First-principles data

PET-OMAD-S (machine-learned potential) run on tetragonal Ba2SrTi3O9 (barium strontium titanium oxide) (P4mm, no. 99) finished: unit cell volume = 186.1 Å³, number of atoms in the cell = 15, volume per atom = 12.41 Å³
PET-OMat-S (machine-learned potential) run on orthorhombic Mn3Co2NiGe6 (manganese cobalt nickel germanide) (Cmmm, no. 65) finished: unit cell volume (Z = 2) = 348.5 Å³
r²SCAN run on monoclinic Ta3VC2Si2 (Pm, no. 6) finished: unit cell volume (Z = 1) = 105.6 Å³
PBE0 run on trigonal NaLuHgF6 (sodium lutetium mercury fluoride) (P3, no. 143) finished: unit cell volume (9 atoms) = 110.5 Å³
r²SCAN run on triclinic FeMo3S4 (iron molybdenum sulfide) (P-1, no. 2) finished: unit cell volume = 272.0 Å³, number of formula units Z = 2
r²SCAN run on orthorhombic La2TaNb3Rh4 intermetallic (C222, no. 21) finished: unit cell volume = 421.7 Å³, number of atoms in the cell = 20
GGA-PBEsol run on trigonal DyMg2Ir3 intermetallic (P-3m1, no. 164) finished: unit cell volume (6 atoms) = 97.38 Å³
GGA-PBE run on ZrCrNbN3 (Imm2) finished: unit cell volume (12 atoms) = 130.1 Å³
r2SCAN+U run on triplite LiFe(SO4)F finished: unit cell volume = 704.0 Å³, number of formula units Z = 8
rev-vdW-DF2 run on rhombohedral PbSi6C3 (R3m, no. 160) finished: unit cell volume (hexagonal axes) = 451.0 Å³, number of atoms in the cell = 30
r2SCAN+rVV10 run on monoclinic Mn2Zn3Sb4 (manganese zinc antimonide) (Cm, no. 8) finished: unit cell volume = 3292 Å³, number of atoms in the cell = 144
GGA-PBEsol run on LiPt4CuZnAl (P4/mmm) finished: unit cell volume (Z = 1) = 108.2 Å³, volume per atom = 13.53 Å³
GGA-PBEsol run on orthorhombic CsH2I (Pmmn, no. 59) finished: unit cell volume (Z = 2) = 237.3 Å³
GGA-PBEsol run on rhombohedral GaAl3BP5 (R3m, no. 160) finished: unit cell volume (hexagonal axes, 30 atoms) = 559.3 Å³, volume per atom = 18.64 Å³
r²SCAN run on orthorhombic SrPtCuAl5 intermetallic (Imm2, no. 44) finished: unit cell volume = 294.5 Å³, number of formula units Z = 2
DFT-LDA run on tetragonal Ba2ZrTiO6 (barium zirconium titanium oxide) (P4/mmm, no. 123) finished: unit cell volume (10 atoms) = 133.5 Å³
r2SCAN+rVV10 run on rhombohedral FrIF (R-3m, no. 166) finished: unit cell volume (hexagonal axes) = 747.5 Å³, number of atoms in the cell = 18, volume per atom = 41.53 Å³
BLYP run on orthorhombic Bi2ZnB2O7 (Pba2, no. 32) finished: unit cell volume (Z = 4) = 626.9 Å³, volume per atom = 13.06 Å³
MACE-MPA-0 (machine-learned potential) run on orthorhombic CoCu4Sn7 intermetallic (Cmm2, no. 35) finished: unit cell volume (24 atoms) = 484.8 Å³
r2SCAN+rVV10 run on triclinic Ce7CoBr12 (cerium cobalt bromide) (P1, no. 1) finished: unit cell volume = 668.4 Å³, number of formula units Z = 1
r²SCAN run on cubic NaPrTe2 (sodium praseodymium telluride) (Fd-3m, no. 227) finished: unit cell volume (64 atoms) = 2184 Å³
r²SCAN run on tetragonal RuRh3Ga4 intermetallic (P4/mmm, no. 123) finished: unit cell volume (Z = 1) = 108.0 Å³, volume per atom = 13.50 Å³
GGA-PBE run on double perovskite Ba2ScTaO6 (Fm-3m, no. 225) finished: unit cell volume = 575.1 Å³, number of formula units Z = 4
DFT-LDA run on monoclinic RbKRe4As4 (rubidium potassium rhenium arsenide) (C2/m, no. 12) finished: unit cell volume (20 atoms) = 425.6 Å³
GGA-PBEsol run on Ga7AlSb3As5 (Cm) finished: unit cell volume = 797.2 Å³, number of atoms in the cell = 32
HSE run on MoIr2Zn (Cmmm) finished: unit cell volume (8 atoms) = 112.9 Å³, volume per atom = 14.11 Å³
r²SCAN run on hcp Mg finished: unit cell volume (2 atoms) = 44.83 Å³, volume per atom = 22.41 Å³
SevenNet-l3i5+D3(BJ) (machine-learned potential) run on monoclinic TaSbO5 (P2/m, no. 10) finished: unit cell volume = 194.9 Å³, number of formula units Z = 2
MACE-MPA-0 (machine-learned potential) run on HgBiOS (C2) finished: unit cell volume (Z = 4) = 366.6 Å³, volume per atom = 22.91 Å³
GGA-PBE run on rhombohedral Ga3Al2NAs4 (R3m, no. 160) finished: unit cell volume (hexagonal axes) = 638.7 Å³, number of atoms in the cell = 30
r²SCAN run on Ca3Ga2P4 (C2/c) finished: unit cell volume (36 atoms) = 803.6 Å³, volume per atom = 22.32 Å³
BEEF-vdW run on monoclinic TlCr5Se8 (thallium chromium selenide) (C2/m, no. 12) finished: unit cell volume = 630.3 Å³, number of formula units Z = 2, volume per atom = 22.51 Å³